Simulation summary

We ran r2SCAN on Ag$_{3}$Al in I4/mmm, tetragonal and found that its closest Ag–Ag contact distance is 2.85 Å and its shortest Ag–Al bond length is 2.85 Å. When LiTl$_{2}$CrBr$_{6}$ in P2$_{1}$/c, monoclinic is calculated with r2SCAN+U+rVV10, the shortest Cr–Br bond length is 2.52 Å, the shortest Li–Br bond length is 2.68 Å and the shortest Tl–Br bond length is 3.30 Å. When Ba$_{3}$Pb$_{2}$MgO$_{6}$ in P$\bar{3}$m1, trigonal is calculated with r2SCAN, the shortest Mg–O bond length is 2.14 Å, the shortest Pb–O bond length is 2.14 Å and the shortest Ba–O bond length is 2.75 Å. When Ag$_{3}$Mg$_{2}$PtO$_{6}$ in C2/m, monoclinic is calculated with r2SCAN, the shortest Pt–O bond length is 2.00 Å, the shortest Ag–O bond length is 2.05 Å and the shortest Mg–O bond length is 2.07 Å.